First-principles data

| Formula | Symmetry | Case | Method | Remark | Result | expt. |
|---|---|---|---|---|---|---|
| monoclinic KInSe2 | C2/c, #15 | - | r2SCAN+rVV10 | - | hole effective mass along the a axis 1.6 m_0; m*_h,b 1.6 m_0; effective mass of holes along c* 20 m_0 | - |
| thiospinel CuZr2S4 | - | - | r2SCAN | - | D_calc 4.42 g/cc; E_compound − E_competing phases -1 meV per atom; E_coh 5.42 eV per atom; DOS at E_F 0.40 per eV per atom | - |
| Ni7GeSi2 | I4/mmm | - | r2SCAN | - | volume-normalized absorption cross section of a small nanosphere in water (400–700 nm) 21 μm²/μm³; volume-normalized absorption cross section of a small nanosphere in water (700–1350 nm) 4.1 μm²/μm³ | - |
| rhombohedral Cu3TaSe3S | R3m, #160 | - | r2SCAN + spin-orbit coupling | - | intrinsic electrical conductivity divided by the relaxation time at 900 K 0.00018 ×10¹⁸ per Ω m s | - |
| monoclinic NbS2Br2 | C2/m, #12 | - | r2SCAN+rVV10 | - | C44 8.4 GPa; C55 4.5 GPa; C66 41.7 GPa; C15 -0.2 GPa; C25 -1.4 GPa; C35 -0.1 GPa | - |
| tetragonal FeCo2Ir | P4/mmm, #123 | - | r2SCAN | - | magnitude of the Fe spin magnetic moment with spin-orbit coupling 3.11 μB; magnitude of the Co spin magnetic moment with spin-orbit coupling 2.06 μB; magnitude of the Ir spin magnetic moment with spin-orbit coupling 0.71 μB; total spin moment (SOC included) 7.65 μB per formula unit | - |
| tetragonal Cu2MgSiTe4 | I-42m, #121 | - | GW (G0W0@r2SCAN) | - | renormalisation factor Z at the valence-band maximum 0.73; renormalisation factor Z at the conduction-band minimum 0.77 | - |
| monoclinic lithium triniobate | Cm, #8 | - | r2SCAN | - | Pugh ratio (K/G) 2.53; v_l 6.65 km/s; transverse sound velocity 3.38 km/s; average sound velocity 3.79 km/s; Θ_D 476 K; minimum lattice thermal conductivity κ_min 1.3 W/m·K | - |
| ordered Hf0.5Zr0.5O2 | Pc, #7 | strontium–aluminum defect pair (SrHf–AlHf), alloy in an ordered configuration | HSE06 | the host may rearrange around Al_Hf–Sr_Hf(-1) | (3-/1-) defect level above the top of the valence band 1.87 eV; (3-/1-) defect level below the bottom of the conduction band 3.72 eV | - |
| rhombohedral InGaSSe2 | R3m, #160 | - | HSE06+D3 | - | calculated bandgap energy 1.52 eV | - |
| tetragonal dichromium boride | - | - | r2SCAN | - | magnetic moment per atom 0.00 Bohr magnetons per atom | - |
| Y2CoGa | P21/m | - | r2SCAN | - | volume dependence of the magnetic moment, ∂ln m/∂ln V 2.29; bulk modulus 63.9 GPa | - |
| CdSe(10-10)/Mg interface | - | - | r2SCAN | - | specific interfacial energy -1.39 J m⁻² | - |
| tetragonal BaCu2V2O8 | I-42d, #122 | - | r2SCAN+U | - | D_calc 4.92 g/cc; E_compound − E_competing phases -4 meV per atom | - |
| SrGe2B2O8 | Pnma | (001) surface, ending in SrO3 over 2 B | r2SCAN | - | shift of the outer Sr atoms toward the vacuum, relative to the slab midplane -0.05 Å | - |
| monoclinic Pb3S2Te | C2/c, #15 | - | r2SCANh | - | calculated bandgap energy 1.17 eV | - |
| monoclinic Na(NH3)2Br | C2/c, #15 | - | r2SCAN+rVV10 | - | electric field gradient V_zz at Na 0.88 ×10²¹ V/m²; asymmetry parameter η of the Na EFG tensor 0.49; size of the Na NMR quadrupolar coupling C_Q 2.22 MHz; highest pure quadrupole resonance frequency of sodium 1.15 MHz; electric field gradient V_zz at N -7.57 ×10²¹ V/m²; asymmetry parameter η of the N EFG tensor 0.05 | - |
| cubic Mg6NiO8 | Fm-3m, #225 | - | r2SCAN+U | - | distance between the nearest nickel and oxygen atoms 1.89 Å; distance between the nearest magnesium and oxygen atoms 2.08 Å | - |
| monoclinic Ba3HfO5 | C2, #5 | - | r2SCAN | - | calculated minimum direct band gap 4.09 eV | - |
| tetragonal aluminum phosphide | P42/mnm, #136 | compare: structure | PBEsol | - | GGA-PBEsol atomic volume 21.44 Å3/atom; E_form at the PBEsol level -0.505 eV per atom | AlP (F-43m): formation enthalpy = -166.5 kJ/mol (single crystal, 298 K) |
| Ruddlesden-Popper barium orthostannate | - | 600 K | r2SCAN | - | κ_lat (a axis) 3.3 W/m·K; lattice thermal conductivity κ_l in the b direction 3.3 W/m·K; κ_lat (c axis) 2.5 W/m·K | - |
| monoclinic AgPS2 | C2/c, #15 | - | r2SCAN | - | G 10.9 GPa; Young's modulus 28.1 GPa; Poisson's ratio σ 0.30; D_calc 3.78 g/cc; bulk modulus 19.5 GPa; universal elastic anisotropy (A_U) 4.0 | - |
| tetragonal RuRhPt6 | P4/mmm, #123 | neutral platinum-on-ruthenium antisite (PtRu), cell size N_atoms = 32 | r2SCAN | - | N(E) within ~0.4 eV of E_F 1.447 states/eV per atom | - |
| tetragonal Fe2Co | P4/mmm, #123 | - | r2SCAN | - | Fe 3d contribution to N(E_F) in states per eV per Fe atom 0.35; Co 3d contribution to N(E_F) in states per eV per Co atom 0.19 | - |
| AgFe2Mo3O12 | P-1 | - | r2SCAN+U | - | ΔH_f -1.73 eV per atom | - |
| tetragonal CaScSn | P4/nmm, #129 | - | r2SCAN | - | reflectance at 450 nm 44 %; reflectance at 550 nm 43 %; reflectance at 633 nm 46 %; reflectance at 650 nm 48 % | - |
| Ti6InSb2 | P-62m | - | r2SCAN | - | plasma frequency 1.94 eV; Fermi-surface rms average of v_F 2.45 ×10⁵ m/s; product of resistivity and mean free path 33.8 ×10⁻¹⁶ Ω m²; smallest principal plasma frequency 1.28 eV; ω_p,max 2.83 eV; resistivity scaling figure of merit ρλ for the best axis 16.4 ×10⁻¹⁶ Ω m² | - |
| tetragonal CuCoAlO4 | P4122, #91 | 600 K | r2SCAN+U | - | cubic anharmonic force as a percentage of the harmonic force at classical thermal displacements 21; four-phonon share of heat-carrying phonon scattering in per cent 5; 100 × κ_C/(κ_P + κ_C) 6 | - |
| tetragonal Co2Ni3Cu | P4/mmm, #123 | - | r2SCAN | - | density of states at the Fermi level 0.72 per eV per atom | - |
| rhombohedral NiPt2Cu | R-3m, #166 | - | r2SCAN | - | ρ × λ (worst axis) 12.1 ×10⁻¹⁶ Ω m²; spin polarisation of the current 11 % | - |
| orthorhombic Sc4In3Se | Cmmm, #65 | - | HSE06 | - | calculated bandgap energy 0.00 eV | - |
| CdGa4P4S | R3m | P vacancy, site 3a at 0 0 0.05 | DD-RSH-CAM | further charges may be stable | (1+/3+) defect level above the top of the valence band 0.34 eV; (1+/3+) defect level below the bottom of the conduction band 2.17 eV; (0/1+) defect level above the top of the valence band 1.46 eV; (0/1+) defect level below the bottom of the conduction band 1.05 eV; (1-/0) defect level above the top of the valence band 1.53 eV; (1-/0) defect level below the bottom of the conduction band 0.98 eV | - |